Formula; Space group; Theory; Remark; Total magnetic moment per formula unit [μB]
FePt (iron platinum); P4/nmm; DFT-r2SCAN; doubtful: it relaxed to a cell whose proportions differ from the given one's by over 8%; 3.49
BaSrRuTiO6; P4/nmm; DFT-r2SCAN; another spin order may be lower; 2.04
Ni2FeTi3(PO4)6; R3; r2SCAN+U; the magnetic order is undecided; 0.00
Co2Rh5Ir3; C2/m; DFT-r2SCAN; -; 0.00
LaHTe; P-6m2; r2SCAN+rVV10; -; 0.00
elpasolite-type Cs2KAgF6; -; DFT-r2SCAN; -; 0.00
ErTiSi; P4/nmm; DFT-r2SCAN; 4f moments left out; 0.5
I2O5 (iodine(V) oxide); Pbcn; r2SCAN+D4; -; 0.00
YbRuO3; Pnma; DFT-r2SCAN; another spin order may be lower; 2.0
SrFe2ScAsO3; I4mm; r2SCANh; -; 0.00
Y2Co5Sb2; P4/mmm; DFT-HSE06; another spin order may be lower; 7.07
Tl2Hg3Te4; C2/c; DFT-PBEsol; -; 0.00
Bi2FeAlO6; P4/mmm; DFT-PBEsol; another spin order may be lower; 2.37
TaSbAs; C2/m; DFT-r2SCAN; -; 0.00
RbMoO2N; Cm; DFT-r2SCAN; -; 0.00
Li2RhCu; Pmmm; r2SCAN+rVV10; -; 0.00
Cs2Pb2O3; I2_13; DFT-r2SCAN; -; 0.00
LaTiO3 (lanthanum titanium trioxide); P3m1; revPBE; another spin order may be lower; 1.0
CoFe; R-3m; DFT-PBEsol; -; 4.42
SrCuSi2O6; P-1; DFT-r2SCAN; -; 0.00
InGe; Fm-3m; DFT-r2SCAN; -; 0.00
Ti4GaAl5; P4/m; DFT-r2SCAN; -; 0.00
PdInTe2; P-3m1; r2SCAN+rVV10; -; 0.00
Li2VSe2; P-4m2; HSEsol; another spin order may be lower; 3.0
BeGaAlTiO6; Cm; DFT-PBEsol; -; 0.00
ScBN2; I-42d; DFT-r2SCAN; -; 0.00
K6ZnSe4; P6_3mc; DFT-r2SCAN; -; 0.00
CoF2; P42/mnm; r2SCAN+U; -; 0.00
CuBeO2; P4_2/mmc; r2SCAN+U+rVV10; -; 0.00
Pb2(VO)3(SeO3)5; Pnma; DFT-PBEsol; in its own antiferromagnetic order; 0.00
Ru2MnGe; Fm-3m; MS2; in its own antiferromagnetic order; 0.00
CaPd2AuSb; P4/nmm; DFT-r2SCAN; -; 0.00